Simulation summary

We ran r²SCAN on ZnGdSbO (P4/nmm) and found that its bulk over shear modulus is 2.33, its longitudinal sound speed is 3.87 km/s, its transverse sound speed is 2.02 km/s, its mean sound speed is 2.26 km/s, its Debye temperature is 249 K and its minimum lattice thermal conductivity is 0.60 W/(m K). We ran r²SCAN on Al₄Zn (R-3m) and found that its electrons per atom (filled shells, Zn 3d) is 9.9, its band centre from the Fermi level (filled shells, Zn 3d) is -7.93 eV, its electrons per atom (filled shells, Al 3p) is 2.2 and its band centre from the Fermi level (filled shells, Al 3p) is -4.52 eV. When nitrogen at the oxygen position (next to 1 Cd, 2 Mg and 1 Sn) in Sn₂CdMg₃O₈ (Imm2) (1/16 substitution) is calculated with rev-vdW-DF2, the net spin moment of the cell is 1 μB and the largest spin moment on one atom is 0.535 μB. When W2RuCo5 (Amm2) (+3% uniaxial strain along [010]) is calculated with PBEsol, the calculated band gap is 0.00 eV. When Ga₃AgZr₂ (Cm) is calculated with r²SCAN, the formation energy is -0.50 eV/atom. We ran r²SCAN+rVV10 on NbBiO₃ (P-1) and found that its net magnetic moment is 0.00 μB/atom. We ran PET-OMAD-S (machine-learned potential) on V₂TiSiC₄ (P3m1) and found that its volume is 11.4 Å³/atom. We ran r²SCAN on Ru₃Mg₂O₈ (C2/m) and found that its shear modulus is 45 GPa and its Young's modulus is 123 GPa. When Al₂ScInSb₄ (I-4) (with the lattice vectors of InGaAl₂Sb₄) is calculated with HISS, the calculated band gap is 1.70 eV. We ran r²SCAN+U on FeK₃O₃ (C2/m) and found that its elastic constant (C11) is 91.3 GPa, its elastic constant (C12) is 20.4 GPa, its elastic constant (C13) is 46.3 GPa, its elastic constant (C22) is 62.9 GPa, its elastic constant (C23) is 25.0 GPa and its elastic constant (C33) is 63.5 GPa. When Bi7Nb3O18 (P1) is calculated with r²SCAN, the formation energy is -1.95 eV/atom. We ran r²SCAN+SOC on ScHf5 (P-62m) and found that its volume is 22.5 Å³/atom.